DFT results

r²SCAN+U and HSE06 predicts that Ba2Co(AsO4)2 [P-1] has a high-frequency dielectric constant ε_∞ of 2.90, an ionic dielectric constant of 6.06, a refractive index n of 1.70, an optical anisotropy Δn of 0.076, a below-bandgap Fresnel reflectance of 0.068 and an electronic polarizability of 19.8 Å³ per formula unit.
DFT (r2SCAN) gives Sc₂PtSi₂ [Immm] a nearest-neighbour Si–Si distance of 2.39 Å, a first-neighbor distance r(Pt–Si) of 2.42 Å and a first-neighbor distance r(Sc–Si) of 2.84 Å.
DFT (r2SCAN) gives the (101) surface of NiCu4 [I4/mmm] (9.9 Å film) an average nearest-neighbor distance ⟨d_NN⟩ of 2.452 Å, a slab thickness between the outermost nuclei of 9.259 Å and a closest atom–atom distance of 2.437 Å.
r²SCAN+rVV10 gives NbS₄ [C2/c] (temp. 300 K) a median mean free path of heat carriers of 39 nm, a median v_g of heat-carrying phonons of 3.2 km s⁻¹ and a median relaxation time of heat-carrying phonons of 12 ps.
r²SCAN+rVV10 gives amorphous As29Se53Te18 (remark: a learned potential made the glass; this method failed its lab check; its conductivities tend to be low) an Allen–Feldman (AF) thermal conductivity at room temperature of 0.144 W m-1 K-1 and a coefficient of thermal diffusivity at room temperature of 0.110 mm²/s.
DFT (PBEsol) gives Zr₂Co₂Li [Immm] a density of states within about 0.2 eV of the Fermi energy of 0.784 states/eV per atom.
r²SCAN+rVV10 predicts that C₂H₁₄Cl₂CuN₁₀O₁₄ [P1̄] has a volume of 9.4 Å³ per atom.
DFT (r2SCAN) predicts that the (211) surface of HfNi₃ [Pm3̄m] (spin polarisation off) has a work function of 4.21 eV.
DFT (r2SCAN) gives TiNb₇Si₈O₃₂ [I4̄2m] (remark: the magnetic order is undecided) a highest magnetic moment on any atom of 0.69 Bohr magnetons, a net magnetization of 0.16 T, an absolute DOS spin polarization at E_F of 100 % and an energy of the lowest non-ferromagnetic order relative to the ferromagnetic state of 1 meV per magnetic atom.
DFT (r2SCAN) predicts that Co₄Si [P1̄] has an elongation of the crystal's equilibrium form of 1, a flatness of the Wulff polyhedron of 1.042, an average surface energy of the equilibrium crystal shape of 2.08 J m-2 and an E_f of a 5 nm nanoparticle of 0.061 eV per atom.
hybrid DFT (HSE06) gives Cs2AgCmBr6 [Fm-3m] a calculated smallest direct gap of 4.70 eV and a calculated E_g (with SOC) of 3.92 eV.
DFT (r2SCAN) gives Ti7Ru6Os3Sb4 [R3m] a B_0 of 209 GPa.
HSE06 + spin-orbit coupling predicts that p-type carriers in Ca₆Si₂NF [Fm3̄m] has a Seebeck coefficient α for a doping density of 1e+18/cm³ at 900 K of 328 uV/K, a Seebeck coefficient α for a doping density of 1e+19/cm³ at 900 K of 386 uV/K, a Seebeck coefficient α for a doping density of 1e+20/cm³ at 900 K of 205 uV/K and a Seebeck coefficient α for a doping density of 1e+21/cm³ at 900 K of 79 uV/K.
r²SCAN+rVV10 gives the (110) surface of Al(OH)2Br·2H2O [C2/c] (ending in H over Br, from the bulk band edges) a surface ionization potential (IP) of 7.87 eV.
r²SCAN+rVV10 gives Cs₂TlTeSe [P2₁/m] a luminous transmittance of a 10 nm thick film of 78 %, a hyperbolic spectral bandwidth Δ(ħω) of 1.25 eV and an average imaginary part of the interband relative permittivity (800–2500 nm) of 0.62.
DFT (r2SCAN) predicts that Bi₂AlGaO₆ [Cm] has a volume of 12.5 Å³ per atom.